r2SCAN with HSE06 band edges gives S replacing F (SF) in matlockite-type SrClF in P4/nmm a unpaired electrons (charge +3) of 0.00, a unpaired electrons (charge +2) of 1, a unpaired electrons (charge +1) of 0.00, a unpaired electrons (charge 0) of 1 and a unpaired electrons (charge -1) of 0.00. r2SCAN with HSE06 band edges predicts that S replacing O (SO) in CaH2P2O7 in C2/c (site multiplicity 4, Wyckoff letter e, coordinates 0 0.53 0.25) (remark: further charges may be stable) has a unpaired electrons (charge +2) of 0.00, a unpaired electrons (charge +1) of 1 and a unpaired electrons (charge 0) of 0.00. r2SCAN with HSE06 band edges gives N replacing S (NS) in trigonal Y2O2S a unpaired electrons (charge +1) of 2, a unpaired electrons (charge 0) of 1 and a unpaired electrons (charge -1) of 0.00. r2SCAN+rVV10 with HSE06 band edges predicts that an As monovacancy (VAs) in Ba2Li2SbAs in P-6m2 has a unpaired electrons (charge +2) of 1, a unpaired electrons (charge +1) of 0.00 and a unpaired electrons (charge 0) of 1. r2SCAN with HSE06 band edges predicts that interstitial O in Ag2GeO3 in P212121 has a unpaired electrons (charge 0) of 0.00 and a unpaired electrons (charge -1) of 1. r2SCAN with HSE06 band edges gives Zr on Y's site in Y2ScInS6 in R3 (site 3a at 0 0 0) (remark: further charges may be stable) a unpaired electrons (charge +1) of 0.00 and a unpaired electrons (charge 0) of 1. r2SCAN with HSE06 band edges gives a Ta-on-Zn antisite defect (TaZn) in TaZnO3F in P-1 (remark: further charges may be stable) a unpaired electrons (charge +3) of 0.00, a unpaired electrons (charge +1) of 0.00, a unpaired electrons (charge 0) of 1 and a unpaired electrons (charge -1) of 0.00. r2SCAN+rVV10 with HSE06 band edges predicts that a Zn monovacancy (VZn) in In2ZnTeSe3 in P1 has a unpaired electrons (charge 0) of 0.00, a unpaired electrons (charge -1) of 1 and a unpaired electrons (charge -2) of 0.00. r2SCAN with HSE06 band edges gives a native Si interstitial (Si_i) in orthorhombic CaSiN2 a unpaired electrons (charge +4) of 0.00, a unpaired electrons (charge +2) of 0.00, a unpaired electrons (charge 0) of 0.00, a unpaired electrons (charge -1) of 1 and a unpaired electrons (charge -2) of 0.00. r2SCAN with HSE06 band edges predicts that a W interstitial defect (W_i) in 4H-SiC has a unpaired electrons (charge +4) of 0.00, a unpaired electrons (charge +3) of 1, a unpaired electrons (charge +1) of 1 and a unpaired electrons (charge 0) of 0.00. r2SCAN with HSE06 band edges predicts that a Si-on-N antisite defect (SiN) in alpha-Si3N4 (at (0, 0, 0.29), Wyckoff 2a) (remark: further charges may be stable) has a unpaired electrons (charge +1) of 0.00, a unpaired electrons (charge 0) of 1 and a unpaired electrons (charge -1) of 0.00. r2SCAN+rVV10 with HSE06 band edges gives F replacing Se (FSe) in W2SeS3 in Pm a unpaired electrons (charge +1) of 0.00, a unpaired electrons (charge 0) of 1 and a unpaired electrons (charge -1) of 0.00. r2SCAN with HSE06 band edges gives Be replacing B (BeB) in hexagonal Mg3BN3 (remark: further charges may be stable) a unpaired electrons (charge 0) of 1 and a unpaired electrons (charge -1) of 0.00. r2SCAN with HSE06 band edges gives a native Be interstitial (Be_i) in wurtzite BeSe in P6_3mc a unpaired electrons (charge +2) of 0.00, a unpaired electrons (charge +1) of 1, a unpaired electrons (charge 0) of 0.00, a unpaired electrons (charge -1) of 1 and a unpaired electrons (charge -2) of 0.00. r2SCAN with HSE06 band edges predicts that a native N interstitial (N_i) in Al3ScN4 in Cm has a unpaired electrons (charge +3) of 0.00, a unpaired electrons (charge +2) of 1, a unpaired electrons (charge +1) of 2, a unpaired electrons (charge 0) of 1, a unpaired electrons (charge -1) of 0.00 and a unpaired electrons (charge -3) of 0.00. r2SCAN with HSE06 band edges predicts that a La monovacancy (VLa) in rhombohedral GaLaO3 (remark: further charges may be stable) has a unpaired electrons (charge +3) of 0.00, a unpaired electrons (charge +1) of 0.00, a unpaired electrons (charge -2) of 1 and a unpaired electrons (charge -3) of 0.00. r2SCAN with HSE06 band edges gives S replacing O (SO) in ZrP2O7 in Pnnm (Wyckoff site 8h, x = 0.2, y = 0.93, z = 0.27) (remark: further charges may be stable; The perfect crystal gains by a distortion that a defect or a carrier set off in another calculation, so it is probably unstable at 0 K, and these numbers are for the undistorted form) a unpaired electrons (charge +2) of 0.00, a unpaired electrons (charge +1) of 1 and a unpaired electrons (charge 0) of 0.00. r2SCAN with HSE06 band edges predicts that N replacing O (NO) in Hf2Al2Ca2O9 in Pbcn (on the 4c site with fractional coordinates (0, 0.48, 0.25)) has a unpaired electrons (charge +1) of 2, a unpaired electrons (charge 0) of 1 and a unpaired electrons (charge -1) of 0.00. r2SCAN+rVV10 with HSE06 band edges gives Sb on Ge's site in stannite Ag2CdGeSe4 in I-42m a unpaired electrons (charge +1) of 0.00 and a unpaired electrons (charge 0) of 1. r2SCAN with HSE06 band edges gives a native Lu interstitial (Lu_i) in Lu2BaO4 in Pnma (remark: further charges may be stable) a unpaired electrons (charge +3) of 0.00 and a unpaired electrons (charge +2) of 1. r2SCAN with HSE06 band edges predicts that a Be monovacancy (VBe) in BeMgSi2P4 in I-4 has a unpaired electrons (charge +2) of 0.00, a unpaired electrons (charge +1) of 1, a unpaired electrons (charge 0) of 0.00, a unpaired electrons (charge -1) of 1 and a unpaired electrons (charge -2) of 0.00. r2SCAN with HSE06 band edges predicts that a S monovacancy (VS) in CoAsS in Pmn2_1 has a unpaired electrons (charge 0) of 0.00 and a unpaired electrons (charge -1) of 1. r2SCAN with HSE06 band edges gives O replacing As (OAs) in Ga3AgAs2Se2 in P-4m2 a unpaired electrons (charge +1) of 0.00 and a unpaired electrons (charge 0) of 1. r2SCAN with HSE06 band edges gives P on Ga's site in zinc-blende GaP in F-43m a unpaired electrons (charge +2) of 0.00, a unpaired electrons (charge +1) of 1, a unpaired electrons (charge 0) of 0.00 and a unpaired electrons (charge -1) of 1.